Crystal  Space group  Theory  Result
Cl6KPbV  P312  r2SCAN+U+rVV10  cell volume V (9 atoms) 263.6 Å³
MoPt  P-6m2  MEAM (force field)  unit cell volume 30.11 Å³; number of atoms in the cell 2
Mn10Ir16P3  P4/mmm  r2SCAN  cell volume (29 atoms) 400.5 Å³
Rb3KBa4Ti4Nb4O24  R3m  PBEsol  volume of the unit cell (hexagonal axes) 1556 Å³; number of atoms in the cell 120
alpha′-Ga2S3  Cc  RPBE  unit cell volume 485.0 Å³; number of atoms in the cell 20; volume per atom 24.25 Å³
monoclinic MoO2  P21/c  r2SCAN0  unit-cell volume (12 atoms) 130.9 Å³; volume per atom 10.91 Å³
cubic KO3Ta  -  PET-OMAD-S+D3(BJ) (machine-learned potential)  volume of the unit cell 62.31 Å³; number of atoms in the cell 5
hexagonal Laves phase GdRu2  -  vdW-DF-cx  volume of the unit cell 209.3 Å³; number of atoms in the cell 12; volume per atom 17.44 Å³
Ge2S3  C2  r2SCAN+D4  volume of the conventional unit cell (20 atoms) 501.8 Å³
Bi3InTl2  P-3m1  PET-OMat-S (machine-learned potential)  unit cell volume (Z = 1) 189.1 Å³
Fe2Rh3Si  P-3m1  r2SCAN  volume of the unit cell (Z = 1) 77.88 Å³; volume per atom 12.98 Å³
rutile MgF2  P42/mnm  PET-OMat-S (machine-learned potential)  unit-cell volume 68.16 Å³; number of atoms in the cell 6; volume per atom 11.36 Å³